{"compound": "MgS2", "space_group": "Pa-3", "method": "HSEsol", "magnetization M [μB/atom]": 0.00}
{"compound": "Ta5NiH4", "space_group": "P-4m2", "method": "r2SCAN meta-GGA", "remark": "the magnetic order is undecided", "magnetization M [μB/atom]": 0.07}
{"compound": "BaMgSi2O6", "space_group": "I4/m", "method": "r2SCAN meta-GGA", "magnetization M [μB/atom]": 0.00}
{"compound": "α-SnO", "space_group": "P4/nmm", "method": "optB86b-vdW", "magnetization M [μB/atom]": 0.00}
{"compound": "MnZn2P2", "space_group": "P-3m1", "method": "r²SCAN+rVV10", "magnetization M [μB/atom]": 0.00}
{"compound": "UWO6", "space_group": "P-1", "method": "r²SCAN+rVV10", "magnetization M [μB/atom]": 0.00}
{"compound": "LaCCl", "space_group": "C2/m", "method": "r²SCAN+rVV10", "magnetization M [μB/atom]": 0.00}
{"compound": "Cs2SiTeSe2", "space_group": "C2/m", "method": "r2SCAN meta-GGA", "magnetization M [μB/atom]": 0.00}